DFT results

Ca4PS2Cl (I4/mmm) / r2SCAN meta-GGA / effective hole mass parallel to the ab plane: 0.66 mₑ / mh* (∥ c): 1.2 mₑ
Sn6GeF16 (C2/c, #15) / r²SCAN+rVV10 / electron effective mass along c: 0.89 mₑ / conduction-band effective mass along b: 0.91 mₑ
BaC2 (C2/m) / optB88-vdW / lowest zone-center optical phonon frequency (negative if imaginary): 43.43 cm^-1
Ca2ScNbO6 (P21/c, #14) / r2SCAN meta-GGA / low-frequency dielectric constant: 36.1